With DFT (PBEsol), we obtain for trigonal Al1 Co2 Si2 (space group No. 164) (biaxially strained by +3% in the (0001) plane) a volume per atom of 13 Å^3/atom.

Calculations on tetragonal Cu1 O1 Pm1 S1 (space group No. 129) with r2SCAN shifted to the HSE06 gap yield a no(589 nm) of 2.67 and a refractive index for 589 nm light polarised parallel to the c-axis of 2.52.

With DFT (r2SCAN), we obtain for an isolated Mg solute atom in NaCl-type HfC a solution energy of Mg on the Hf site of 2.53 eV, an enthalpy of solution of Mg substituting for Hf at the solubility limit of 2.53 eV, a misfit volume of substitutional magnesium on the hafnium sublattice of -0.1 Å^3 and a solute–vacancy binding energy of Mg substituting for Hf of 1.13 eV.

With DFT (r2SCAN), we obtain for SrPdAlSi2 (space group I-4m2) a principal EFG component Vzz at the Sr site of 0.40 ×10²¹ V/m², a ηQ(Sr) of 0.00, a Sr NQCC (absolute value) of 2.97 MHz, a highest-frequency Sr NQR line of 0.495 MHz, a principal EFG component Vzz at the Pd site of -3.54 ×10²¹ V/m² and a ηQ(Pd) of 0.00.

Calculations on neutral S on the C site (S(C)) in trigonal C1 N1 S2 Y4 (space group No. 164) (relative to the pure elements, supercell of 32 atoms) with DFT (PBEsol) yield an E_form of -3.0 eV.

Calculations on monoclinic Ni1 S3 Y4 (space group No. 13) with hybrid DFT (HSE06) yield a calculated energy band gap of 0.0 eV.

With DFT (r2SCAN), we obtain for monoclinic Ag1 F6 Na1 Rb1 (space group No. 5) a volume magnetization μ0M of 0.070 T.

With DFT (r2SCAN), we obtain for Ca2BN2F (space group Pnma) an αh of 3.30, an E_bind of the hole polaron of 204 meV, a hole-polaron mass m_pol of 2.7 m0 and a mean polar LO phonon energy of 59 meV.

With DFT (r2SCAN), we obtain for Se 3d in o-Mo9Se11 (reference: 2H-NbSe2, in space group 194) a core-level binding energy referenced to the Fermi level of 53.31 eV, a binding energy shift ΔEB of 0.21 eV, a ΔBE (initial-state contribution) of 0.20 eV and a core-level shift due to final-state effects of 0.01 eV.

Calculations on holes in monoclinic Cu1 La1 S2 (space group No. 14) with HSE06 with spin–orbit coupling yield a thermopower S with 1e+18 carriers/cm³ at 300 K of 445 μV K⁻¹, a thermopower S with 1e+19 carriers/cm³ at 300 K of 251 μV K⁻¹, a thermopower S with 1e+20 carriers/cm³ at 300 K of 94 μV K⁻¹ and a thermopower S with 1e+21 carriers/cm³ at 300 K of 42 μV K⁻¹.

With DFT (r2SCAN), we obtain for beta-MnNi (at T = 300 K) a median free path ℓ of the phonons that carry heat of 30 nm, a median phonon group velocity (heat-carrying modes) of 2.9 km/s and a median τ of heat-carrying phonons of 11 ps.

Calculations on trigonal Co2 F6 Zn1 (space group No. 162) with r2SCAN+U yield a square root of the c-axis mean-square displacement (MSD) of Zn at 298 K of 0.081 Å, a u_rms of Zn perpendicular to c at 298 K of 0.081 Å, a square root of the c-axis mean-square displacement (MSD) of Co at 298 K of 0.098 Å, a u_rms of Co perpendicular to c at 298 K of 0.076 Å, a square root of the c-axis mean-square displacement (MSD) of F at 298 K of 0.104 Å and a u_rms of F perpendicular to c at 298 K of 0.096 Å.

Calculations on monoclinic Mo1 Ta6 W3 (space group No. 11) with DFT (r2SCAN) yield a G of 64 GPa and an elastic modulus of 176 GPa.

With r2SCAN+rVV10, we obtain for hexagonal B1 F3 (space group No. 176) a calculated density of 2.34 g/cm3, an energy relative to the most stable decomposition products of 7 meV/atom and an E_coh of 5.21 eV/atom. Experimentally, B1 F3 (phase not stated) has a density of 1.87 g/cm³ (143 K, solid, relative density).

With DFT (r2SCAN), we obtain for orthorhombic La3 O7 Sb1 (space group No. 63) a number of 5p electrons per antimony atom in filled states of 1.1, a centroid of the occupied Sb 5p PDOS (E_VBM = 0) of -4.15 eV, a number of 2p electrons per oxygen atom in filled states of 4.9 and a centroid of the occupied O 2p PDOS (E_VBM = 0) of -1.65 eV.

Calculations on holes in trigonal Ba1 Ca2 P2 (space group No. 164) with r2SCAN with spin–orbit coupling yield a thermopower S with 1e+18 carriers/cm³ at 900 K of 861 μV K⁻¹, a thermopower S with 1e+19 carriers/cm³ at 900 K of 664 μV K⁻¹, a thermopower S with 1e+20 carriers/cm³ at 900 K of 465 μV K⁻¹ and a thermopower S with 1e+21 carriers/cm³ at 900 K of 268 μV K⁻¹.

Calculations on monoclinic Ga4 Ge1 S7 (space group No. 7) with DFT (r2SCAN) yield a number of 4s electrons per gallium atom in filled states of 1.0, a centroid of the occupied Ga 4s PDOS (E_VBM = 0) of -7.47 eV, a number of 4p electrons per gallium atom in filled states of 1.7, a number of 4s electrons per germanium atom in filled states of 1.8, a centroid of the occupied Ge 4s PDOS (E_VBM = 0) of -5.81 eV and a number of 4p electrons per germanium atom in filled states of 1.8.

Calculations on rhombohedral Ir1 Ni2 Sc4(0001) (space group No. 166) (d_slab = 14.4 Å) with hybrid DFT (HSE06) yield a WF of 2.7 eV.

With DFT (r2SCAN), we obtain for orthorhombic Pd2 Sb1 Sr1 (space group No. 62) a L* value of 75, a redness (a*) of -3, a CIE 1976 b* coordinate of 1 and a CIELAB chroma of 3.

With r2SCAN+rVV10, we obtain for tetragonal NbAs (001) with a cubic BaMoO3 (100) overlayer a minimum distance across the interface d_min of 2.08 Å.

Calculations on hexagonal In3 Mg3 Rh2 Zn1 (space group No. 189) with DFT (r2SCAN) yield an In NQCC (absolute value) of 271 MHz and a highest-frequency In NQR line of 44.7 MHz.

Calculations on Sm3(BO3)S3 (space group P-1) (at 300 K) with DFT (r2SCAN) yield a lattice thermal conductivity along the a axis within a single 100 nm grain of 2.6 W/mK, a lattice thermal conductivity κL of an individual 100 nm crystallite along the b axis of 1.7 W/mK and an intragrain lattice thermal conductivity along c for a grain size of 100 nm of 2.0 W/mK.

With r2SCAN+rVV10, we obtain for monoclinic C8H11FN6O7 (space group No. 9) an electron DOS effective mass of 17 m0, an effective conduction band density of states (300 K) of 1.7e+21 per cm³, an E_CB2 − E_CB1 of 0.00 eV, a hole eff. mass of 20 m0, a valence-band density-of-states effective mass of 15 m0 and an effective density of states at the valence band edge at 300 K of 1.5e+21 per cm³.

Calculations on orthorhombic B1 Mg2 O5 Ti1 (space group No. 55) with hybrid DFT (HSE06) yield a magnitude of the largest Ti magnetic moment within atomic spheres of 0.69 μ_B.